Simulation summary

formula; space group; system; method; remark; result
monoclinic Ag4 Br3 Cl2; C2/c; -; r2SCAN+rVV10; -; resistivity times mean free path along worst axis 161 ×10⁻¹⁶ Ω m²
trigonal S2 Se1 Zn3; P3_1; -; r2SCAN+rVV10; -; net moment 0.00 μB per atom
(010) orthorhombic Be1 Mg9 surface; Pmmn; -; r²SCAN; on (010), next to Be; "barrier to splitting gaseous H2 in r2SCAN 0.44 eV; transition-state energy for splitting H2 in r2SCAN 0.44 eV"
cubic Co1 Mo1; Pm-3m; -; r²SCAN; "not the ground state; doubtful"; Young's modulus (Hill average) 135.1 GPa
tetragonal Bi1 O4 Sb1; I4_1/a; -; r²SCAN; -; "density 8.019 g/cm³; mean distance to the nearest neighbour 1.986 Å; lattice constant a 5.334 Å; lattice constant c 11.49 Å; mean distance from Sb to its 4 nearest neighbours 1.900 Å"
hcp Ru; -; diffusion of interstitial O; r²SCAN; -; "migration barrier (along [0 0 1]) 1.10 eV; upper bound on the migration barrier (in all three dimensions) 1.42 eV"
monoclinic Ag2 Ba1 S2 Se1 Sr1; Cm; under 1 GPa; GGA-PBEsol; -; lowest optical phonon at the zone centre (negative if imaginary) 58.07 cm⁻¹
cubic Al18 Mg3 V2; Fd-3m; -; r²SCAN; -; "rms displacement along one axis at 0 K (Mg) 0.065 Å; rms displacement along one axis at 0 K (V) 0.037 Å; rms displacement along one axis at 0 K (Al) 0.054 Å"
Zr3Ni4Ge2; P-62m; -; r²SCAN; -; "electrons per atom (filled shells, Zr 4d) 3.1; band centre from the Fermi level (filled shells, Zr 4d) -2.51 eV; electrons per atom (filled shells, Ni 3d) 8.8; band centre from the Fermi level (filled shells, Ni 3d) -2.16 eV; electrons per atom (filled shells, Ge 4s) 1.3; band centre from the Fermi level (filled shells, Ge 4s) -9.31 eV"
AuAsO4; I-4; -; r²SCAN; signs depend on the cell's orientation; "second-harmonic coefficient (d14) 16.0 pm/V; second-harmonic coefficient (d31) -13.1 pm/V"
cubic Bi1 Cd1 Pt1; F-43m; -; r2SCAN+rVV10; -; volume 23.1 Å³ per atom
monoclinic Ca3 Ga4 Si2; C2/m; -; r²SCAN; -; "mean Bader basin volume (Ca) 14.7 Å³; mean Bader basin volume (Ga) 24.2 Å³; mean Bader basin volume (Si) 26.1 Å³"
Hf2ZrAl3; Cmmm; -; GGA-PBEsol; -; volume 18.4 Å³ per atom
TlCaLaCl6; P-31c; -; r2SCAN+rVV10; -; "energy above hull 84 meV/atom; cohesive energy 4.26 eV/atom; density 3.37 g/cm³; formation energy with spin-orbit coupling -2.389 eV/atom"
rhombohedral ordered Hg0.2Cd0.8S; R3m; positive charge carriers (holes); r2SCAN with spin–orbit coupling; The undoped crystal's own electrons and holes change the coefficient by 10 μV/K or more up to 10¹⁸ per cm³ at 900 K, and the second set's often at heavier doping and lower temperature too. Those values hang on the gap, and on giving electrons and holes the same relaxation time. r2SCAN usually makes a gap too narrow. HSE06 gives these bands a gap of 1.54 eV; "Seebeck coefficient at 600 K (doping 1e+18 per cm³) 624 μV/K; Seebeck coefficient at 600 K (doping 1e+19 per cm³) 426 μV/K; Seebeck coefficient at 600 K (doping 1e+20 per cm³) 230 μV/K; Seebeck coefficient at 600 K (doping 1e+21 per cm³) 76 μV/K"
tetragonal Ag2 Ba1 Bi1 P1; P4/nmm; -; r2SCAN+rVV10; -; "field gradient Vzz (Ba) 3.94 ×10²¹ V/m²; field gradient's asymmetry (Ba) 0.00; quadrupole coupling size (Ba) 22.5 MHz; highest NQR line (Ba) 11.3 MHz; field gradient Vzz (Bi) -54.9 ×10²¹ V/m²; field gradient's asymmetry (Bi) 0.00"